B-Ta2O5 (space group C2/c), O vacancy, site 8f at 0.11 0.45 0.97 / r²SCAN with HSE06 band edges (remark: further charges may be stable) / PL band width W(300 K) for hole capture by the +1 state 0.67 eV
tetragonal Ni2Pt4ZrHf (space group I4/mmm, tetragonal) / GGA-PBEsol / mean density of states in a window of roughly ±0.4 eV centred on EF 0.338 states/eV per atom / arithmetic mean of the Voigt and Reuss shear moduli 112.2 GPa / Hill-averaged Young's modulus 290.2 GPa / highest zone-center phonon frequency of the computed cell 219.9 cm⁻¹ / mixing energy relative to HfPt2Ni and ZrPt2Ni in the P4/mmm structure 0.757 meV/atom / Poisson's ratio from the Hill-averaged bulk and shear moduli 0.294
trigonal Co2FeHf3 (space group P-3m1, trigonal) / BEEF-vdW / net magnetization 0.33 μ_B/atom
trigonal Fe4MnBaO8 (space group P-31m, trigonal) / r²SCAN+U / K0 115 GPa
triclinic C10H12O3N2 (space group P1, triclinic) / r²SCAN+rVV10 / dNN(H–N) 1.02 angstrom / dNN(C–H) 1.07 angstrom / dNN(C–N) 1.17 angstrom / NN C–C separation 1.20 angstrom / dNN(C–O) 1.21 angstrom
tetragonal strontium disulfide (SrS2) (space group I4/mcm, tetragonal), electrons / HSE06 with spin–orbit coupling / Seebeck coefficient at 300 K and a carrier concentration of 1e+18 cm⁻³ -577 μV/K / Seebeck coefficient at 300 K and a carrier concentration of 1e+19 cm⁻³ -380 μV/K / Seebeck coefficient at 300 K and a carrier concentration of 1e+20 cm⁻³ -194 μV/K / Seebeck coefficient at 300 K and a carrier concentration of 1e+21 cm⁻³ -69 μV/K
monoclinic Al2K3As3 (space group P21/m, monoclinic), Si-on-Al substitution / r²SCAN+rVV10 with HSE06 band edges / ZPL energy for hole capture by the 0 charge state 1.53 eV / structural relaxation energy after a defect of charge 0 captures a hole 0.28 eV / ⟨ħω⟩ (h⁺ capture, initial q = 0) 24 meV / lower-bound estimate of the Huang–Rhys parameter S for hole trapping in charge state 0 11.7 / classical barrier ΔEb for non-radiative hole capture in the 0 charge state 1.40 eV / Eem (radiative h⁺ capture, initial charge 0) 1.25 eV
monoclinic CoMgCl4 (space group P2/m, monoclinic) / r²SCAN+U+rVV10 / b-axis electron effective mass 16 m_0